LaBiO2Te (I4mm)
functional: r2SCAN+rVV10
formation energy: -2.2 eV/atom

GaNTi₂ MAX phase (10-11), N-terminated, with Ga beneath and, on the other side, Ga-terminated, with Ti beneath
functional: r²SCAN
mean surface energy γ: 2.02 J m⁻²
average tensile surface stress (τ_11 + τ_22)/2: 1.2 N/m

BFeH₂O₁₀P₂Sr (C2/c)
functional: r2SCAN+U shifted to the HSE06 gap
direct optical absorption onset E_onset at 1 μm⁻¹: 3.99 eV
computed absorption threshold measured from the band-gap energy: 0.06 eV
direct optical absorption onset E_onset at 10 μm⁻¹: 4.13 eV
absorption coefficient at 589 nm from direct transitions: 0.00 per μm
theoretical maximum power conversion efficiency of a 0.5 μm thick solar cell from direct absorption: 0.0 %

demicheleite-(Cl) (bismuth sulfochloride)
functional: r2SCAN+rVV10
K_0: 26 GPa

Rh₃RuZr₄ (I4/mmm)
functional: r²SCAN
computed band-gap energy: 0.0 eV

In4AlP4Sb (R3m)
functional: GFN1-xTB (tight binding)
minimum optical phonon frequency ω_min at the Γ point (imaginary modes negative): -25.81 1/cm

Mo₂Rh (I4/mmm)
functional: r²SCAN
real part of the dielectric function at 633 nm: -1.1
dielectric loss factor ε″ at 633 nm wavelength: 40

RbMnF₄·H₂O (C2/c)
functional: r2SCAN+U
average Bader charge of Rb: 0.92 e
average Bader charge of Mn: 2.03 e
average Bader charge of O: -1.24 e
average Bader charge of H: 0.64 e
average Bader charge of F: -0.75 e

Cl₂F₂KRb (Cmcm)
functional: PBEsol
electron effective mass m*: 1.42 m0

GaGeSbSe (P3m1)
functional: HSE06
computed monolayer energy gap: 1.29 eV

Cs₄I₆Mg (Im-3m)
functional: r2SCAN+rVV10
net spin moment: 0.0 μB per atom

C₃Cl₂Li₆ (P2₁/c), temperature: 300
functional: Boltzmann equation in r2SCAN
Tr(κ_L)/3 (r2SCAN, T = 300 K): 2.23 W/(m·K)
r2SCAN BTE phonon thermal conductivity κ_ph in the direction of poorest heat conduction at 300 K: 2.01 W/(m·K)
highest-to-lowest directional ratio of lattice thermal conductivity κ_l at 300 K obtained by solving the BTE with r2SCAN force constants: 1.20
average phonon broadening relative to mode frequency at 300 K from the BTE with the r2SCAN functional: 6.37 %
proportion of κ_L due to wave-like phonon tunnelling at 300 K (Boltzmann equation, r2SCAN): 30.62 %

Co₄NbRu (F-43m), Al_Co defect, substitution level 1/16
functional: r²SCAN
DOS within ~0.4 eV of E_F: 0.923 states/eV per atom
spin polarization ratio near the Fermi energy: -48.36 %
net spin magnetic moment per cell: 27.69 μ_B
largest single-site spin moment (m_max): 1.898 μ_B

Cl₆FrPu₂ (C2/m)
functional: r2SCAN+rVV10
distance to the convex hull: 56 meV/atom
D_calc: 4.53 g/cm3
formation energy per atom including spin-orbit coupling: -2.345 eV/atom

ordered Cd₀.₆Zn₀.₄Te (Cm)
functional: PBEsol
cell volume per atom: 31 A^3/atom

AlBGaP₃ (P3m1)
functional: PBEsol
hole effective mass m_h* harmonically averaged over directions: 0.288 m0
polycrystalline shear modulus in the Voigt-Reuss-Hill approximation: 59.70 GPa
Young's modulus (Voigt–Reuss–Hill average): 149.3 GPa
elastic tensor component C11: 175.5 GPa
elastic tensor component C12: 54.99 GPa